Al6Se5S in P3m1 | rev-vdW-DF2 | unit-cell volume (Z = 1) 293.8 Å³
MoZnO4 in P3121 | r2SCAN+D4 | unit-cell volume (Z = 3) 311.6 Å³
PbCu2Se2Te in Imm2 | r2SCAN | unit-cell volume (Z = 2) 311.7 Å³
ZrHfY2Sb2 in P-4m2 | r2SCAN | unit-cell volume 151.7 Å³ | number of atoms in the cell 6 | volume per atom 25.29 Å³
Ru3Th7 in P63mc | r2SCAN | unit-cell volume (Z = 2) 541.8 Å³
HfS2 in Pnma | HISS | unit-cell volume 212.4 Å³ | number of formula units Z 4
Zn2ZrAl in Amm2 | PBEsol | unit-cell volume 132.6 Å³ | number of atoms in the cell 8
NZP-type RbTi2P3O12 | r2SCAN | unit-cell volume (hexagonal axes) 1423 Å³ | number of atoms in the cell 108
ε-ZrH2 | PET-OMAD-S (machine-learned potential) | unit-cell volume 53.58 Å³ | number of atoms in the cell 6 | volume per atom 8.929 Å³
Ge2Te3 in R-3m | r2SCAN+rVV10 | unit-cell volume (hexagonal axes) 416.7 Å³ | number of atoms in the cell 15
Ni3CrLa11Ge6 in Cm | PBE | unit-cell volume (Z = 2) 1120 Å³ | volume per atom 26.67 Å³
CdZnPbHgS4 in Cm | r2SCAN | unit-cell volume (Z = 2) 406.5 Å³